DFT results

Compound & Symmetry & Case & Functional & Remark & Result & expt. \\
\hline
MnSe4SnZn & Imma, orthorhombic & - & r2SCAN meta-GGA & - & sizes of spin moments (with spin-orbit coupling, Mn) 4.31 μB & - \\
Al3In2P4Sb & Imm2, orthorhombic & - & r2SCAN meta-GGA & - & longitudinal speed of sound in a polycrystal 5.758 km/s; transverse speed of sound in a polycrystal 3.240 km/s; elastic Debye temperature 371.4 K & - \\
HfNiRh4Zn2 & P4/mmm, tetragonal & - & r2SCAN meta-GGA & - & nearest neighbours (Ni–Rh) 2.58 Å; nearest neighbours (Rh–Zn) 2.58 Å; nearest neighbours (Hf–Rh) 2.68 Å & - \\
Pb4S7Sn3 & R3m, rhombohedral & - & SevenNet-0 (machine-learned potential) & - & formation energy -0.48 eV per atom & - \\
Sc2Pd3Au2 & C2/m & - & r2SCAN meta-GGA & - & electrons per atom (filled shells, Sc 3d) 1.8; band centre from the Fermi level (filled shells, Sc 3d) -2.52 eV; electrons per atom (filled shells, Pd 4d) 9.4; band centre from the Fermi level (filled shells, Pd 4d) -2.89 eV; electrons per atom (filled shells, Au 5d) 9.6; band centre from the Fermi level (filled shells, Au 5d) -4.73 eV & - \\
F21H24N6RhZn6 & R-3, rhombohedral & - & evGW0 from r2SCAN & - & least direct gap by evGW0 6.38 eV & - \\
AlSnTi2 & I-4m2, tetragonal & - & r2SCAN meta-GGA & - & plasma frequency 3.70 eV; rms Fermi velocity 3.91 ×10⁵ m/s; resistivity times mean free path 14.7 ×10⁻¹⁶ Ω m²; lowest plasma frequency 3.59 eV; highest plasma frequency 3.75 eV; resistivity times mean free path along best axis 13.9 ×10⁻¹⁶ Ω m² & - \\
Hf4N2SZn & P-6m2, hexagonal & neutral S vacancy (V_S), 32-atom cell & r2SCAN meta-GGA & - & mean outward shift of the defect site's first shell of neighbours -0.011 Å; largest shift of a host atom 0.065 Å & - \\
Au2Cu2Ni & C2/m, monoclinic & - & r2SCAN meta-GGA & metallic, and in good metals electrons carry most of the heat & bulk over shear modulus 4.48; longitudinal sound speed 3.96 km/s; transverse sound speed 1.64 km/s; mean sound speed 1.86 km/s; Debye temperature 231 K; minimum lattice thermal conductivity 0.70 W/(m K) & - \\
Ni2MnSbO6 & P1 & - & r2SCAN+U & - & volume 10.5 Å³ per atom & - \\
Au2ScZn4 & P4_2/mnm, tetragonal & - & r2SCAN meta-GGA & - & computed band gap 0.00 eV & - \\
Ag2Ba3Si2 & C2/m, monoclinic & - & r2SCAN meta-GGA & metallic, and in good metals electrons carry most of the heat & bulk over shear modulus 2.21; longitudinal sound speed 3.17 km/s; transverse sound speed 1.69 km/s; mean sound speed 1.88 km/s; Debye temperature 178 K; minimum lattice thermal conductivity 0.37 W/(m K) & - \\
AsO2 & C2/c, monoclinic & - & r2SCAN meta-GGA & - & mean electron effective mass 1.00 electron masses & - \\
CuRb2S4Ta & Fddd, orthorhombic & - & r2SCAN+rVV10 & - & cohesive energy with spin-orbit coupling 4.51 eV/atom & - \\
O7Rb2Se3 & P-1, triclinic & - & r2SCAN meta-GGA & - & formation energy -1.18 eV per atom & - \\
GaO6TaTi & P4_2nm, tetragonal & - & r2SCAN meta-GGA & - & volume 10.7 Å³ per atom & - \\
Al3AsPSb & P3m1, trigonal & - & DFT-LDA & - & elastic constant C13 38.39 GPa; elastic constant C33 141.3 GPa; elastic constant C44 32.97 GPa; Poisson's ratio (Hill average) 0.273; Vickers hardness (empirical estimate) 5.759 GPa; longitudinal speed of sound in a polycrystal 5.790 km/s & - \\
SrInAlGe2 & P3m1 & - & r2SCAN meta-GGA & - & electrons per atom (filled shells, In 5s) 1.0; band centre from the Fermi level (filled shells, In 5s) -6.66 eV; electrons per atom (filled shells, In 5p) 1.9; band centre from the Fermi level (filled shells, In 5p) -4.51 eV; electrons per atom (filled shells, Al 3p) 1.8; band centre from the Fermi level (filled shells, Al 3p) -4.34 eV & - \\
BCMo2 & Cmcm, orthorhombic & neutral C vacancy (V_C), C-rich & r2SCAN meta-GGA & - & unrelaxed formation energy 0.15 eV; change of net moment 0.0 μB & - \\
BaIrO2 & Cmcm & - & DFT-LDA & doubtful: it includes the strain energy of another functional's geometry & formation energy -1.87 eV per atom & - \\
Na2TlCl3 & Pmc21 & - & r2SCAN+rVV10 & - & energy above hull 59 meV/atom; cohesive energy 3.20 eV/atom; density 3.95 g/cm³; formation energy with spin-orbit coupling -1.748 eV/atom & - \\
C5Si2Sn & I-4, tetragonal & - & GFN1-xTB (tight binding) & - & lowest optical phonon at the zone centre (negative if imaginary) 231.4 cm⁻¹ & - \\
Al3NbZr4 & P4/mmm, tetragonal & - & r2SCAN meta-GGA & - & field gradient Vzz (Zr) -2.83 ×10²¹ V/m²; field gradient's asymmetry (Zr) 0.54; quadrupole coupling size (Zr) 12.0 MHz; highest NQR line (Zr) 3.43 MHz; field gradient Vzz (Nb) 7.02 ×10²¹ V/m²; field gradient's asymmetry (Nb) 0.00 & - \\
FeNi4Y & Cmmm, orthorhombic & - & r2SCAN meta-GGA & - & net magnetic moment 0.72 μB per atom & FeNi4Y (P6/mmm): saturation moment per atom = 0.597 μB \\